Computed values

crystal & symmetry & case & theory & remark & result \\
\hline
PdAu$_{3}$Zn$_{4}$ & Pmma & - & DFT-r2SCAN & - & resistivity × MFP, worst axis 10.0 ×10⁻¹⁶ Ω m² \\
MgSnN$_{2}$ & I$\bar{4}$2d & - & DFT-PBEsol & doubtful & average high-frequency dielectric constant 6.412; orientationally averaged refractive index in the long-wavelength limit 2.532 \\
Y$_{2}$Te$_{2}$S & Ibam & at 600 K & r2SCAN+rVV10 & - & wavenumber below which vibrational modes carry 50% of the heat current 56 1/cm; wavenumber below which vibrational modes carry 90% of the heat current 213 1/cm \\
CrN$_{2}$Se$_{2}$ & C2/m & - & r2SCAN+rVV10 & may be too low, without LO-TO splitting & highest phonon frequency ω$_{max}$ 2402 1/cm \\
Zr$_{6}$Pt$_{7}$Al$_{16}$ & Fm$\bar{3}$m & (111) surface plane, 3 Zr termination above 3 Al and, on the other side, 3 Al termination above Pt$_{4}$Al$_{2}$ & DFT-r2SCAN & - & mean specific surface energy 1.71 J m-2; average tensile surface stress (τ$_{11}$ + τ$_{22}$)/2 2.4 N/m \\
PdCuSb2 & P-3m1 & - & DFT-r2SCAN & - & plasma energy ħω_p 6.62 eV; rms Fermi velocity ⟨v_F²⟩^(1/2) 9.40 ×10⁵ m/s; ρλ 11.0 ×10⁻¹⁶ Ω m²; ω$_{p}$,min 5.97 eV; maximum Drude plasma frequency 6.91 eV; product of resistivity and electron mean free path along the most favourable axis 10.2 ×10⁻¹⁶ Ω m² \\
LaSn & Cmcm & - & DFT-r2SCAN & - & r.m.s. amplitude of vibration of lanthanum parallel to the a axis at 298 K 0.089 Å; rms displacement of La along the b axis at 298 K 0.091 Å; rms thermal displacement of La atoms parallel to c at 298 K 0.096 Å; r.m.s. amplitude of vibration of tin parallel to the a axis at 298 K 0.094 Å; rms displacement of Sn along the b axis at 298 K 0.102 Å; rms thermal displacement of Sn atoms parallel to c at 298 K 0.097 Å \\
Cu3AlGeS5 & P1 & - & DFT-r2SCAN & - & net magnetic moment μ 0.00 μB per atom \\
Ba3HfV2O9 & C2 & - & r2SCAN+U & - & O 2p PDOS per atom integrated over occupied states 5.1; O 2p-band center vs. VBM (occupied states) -3.15 eV \\
CaH$_{2}$P$_{2}$O$_{7}$ & C2/c & at 300 K & DFT-r2SCAN & - & wavenumber below which vibrational modes carry 50% of the heat current 57 1/cm \\
Hf$_{4}$AgIn$_{3}$ & I4/mmm & - & PET-OMat-S (machine-learned potential) & - & Hill shear modulus 37.79 GPa; VRH-averaged elastic modulus E 100.6 GPa; single-crystal elastic constant C11 130.9 GPa; single-crystal elastic constant C12 81.64 GPa; single-crystal elastic constant C13 85.03 GPa; single-crystal elastic constant C33 132.1 GPa \\
Fe$_{2}$CoRhN & P4/mmm & - & DFT-r2SCAN & - & bulk modulus K 219 GPa \\
FeCuSn & Cmcm & - & GAM & doubtful: it includes the strain energy of another functional's geometry & formation energy per atom 0.09 eV per atom \\
LiScO$_{2}$ & I4$_{1}$/amd & Pr-on-Li substitution ($\mathrm{Pr_{Li}}$) & r2SCAN with HSE06 band edges & - & zero-phonon energy for hole capture at a centre of charge +1 4.49 eV; lattice relaxation energy for hole capture by the +1 charge state 0.73 eV; average phonon energy ⟨ħω⟩ for hole trapping at a defect of charge +1 72 meV; lower bound to the Huang-Rhys S factor for hole capture at a centre in charge state +1 10.1; classical barrier for nonradiative hole capture in charge state +1 4.86 eV; luminescence band maximum for radiative capture of a hole by the defect with charge +1 3.76 eV \\
La$_{3}$RhPt & P2$_{1}$/m & - & DFT-r2SCAN & - & λ$_{dip}$ (reflectance) 470 nm; reflectivity at the dip 44 % \\
Ti$_{3}$Ta$_{2}$Fe$_{10}$Sn$_{5}$ & I4/mmm & double counting: fixed, bands: r2scan, kelvin: 600 & r2SCAN+DMFT at 600 K with a fixed double counting & - & magnetic-ion character at the poorer band edge in DMFT, set to 0 if gapless or if a wide band determines the gap 0.00 % \\
MoP$_{2}$(010)/LaAsTe(001) stack & - & - & r2SCAN+rVV10 & this method failed a lab check: work of separation & work of separation W$_{sep}$ 0.87 J m-2 \\
Ba$_{2}$CaFeV$_{2}$F$_{14}$ & C2/c & - & r2SCAN+U & - & electric field gradient (EFG) V$_{zz}$ at barium nuclei 5.31 ×10²¹ V/m²; η of the EFG at Ba 0.54; unsigned quadrupole coupling constant (QCC) of Ba 30.3 MHz; position of the highest-frequency peak in the barium NQR spectrum 15.9 MHz; electric field gradient (EFG) V$_{zz}$ at calcium nuclei -2.68 ×10²¹ V/m²; η of the EFG at Ca 1 \\
Cu$_{2}$Be$_{13}$Te$_{14}$ & Pm & temperature: 300 & Boltzmann equation in r2SCAN & - & minimum over directions of the lattice thermal conductivity κ$_{l}$ at 300 K from r2SCAN Boltzmann transport 3.83 W m-1 K-1; lattice thermal conductivity anisotropy ratio κ$_{max}$/κ$_{min}$ at 300 K (BTE, r2SCAN) 2.84; r2SCAN Boltzmann-equation mean phonon linewidth relative to frequency at 300 K 1.40 %; coherence fraction κ$_{C}$/(κ$_{P}$ + κ$_{C}$) at 300 K from r2SCAN BTE calculations 5.00 % \\
ScAlCO & R$\bar{3}$m & start: r²SCAN, carriers: electrons & G0W0@r2SCAN, with spin-orbit coupling where it matters, at 300 K & - & electron DOS effective mass (G0W0) 2.40 m_e \\
SnPt$_{2}$O$_{6}$ & C2/m & nanosheet, 1 layer & r2SCAN+D3(BJ) & - & cleaving energy 0.45 J m-2 \\
Cs$_{3}$Rb$_{5}$H$_{8}$ & R$\bar{3}$m & - & r2SCAN+rVV10 & - & bulk modulus K 12 GPa \\
rock-salt RbH & Fm-3m & interstitial H, in equilibrium with the phases into which the crystal would decompose & r2SCAN+rVV10 with HSE06 band edges & - & E$_{f}$(q = +1, E$_{F}$ = E$_{VBM}$) -0.86 eV; E$_{f}$(q = 0, E$_{F}$ = E$_{VBM}$) 1.89 eV; E$_{f}$(q = -1, E$_{F}$ = E$_{VBM}$) 4.42 eV \\
c-In$_{2}$O$_{3}$ & - & Si–Mo defect pair ($\mathrm{Si_{In}}$–$\mathrm{Mo_{In}}$) & DFT-r2SCAN & - & (3+/4+) CTL above the VBM 0.81 eV; (2+/3+) CTL above the VBM 1.66 eV \\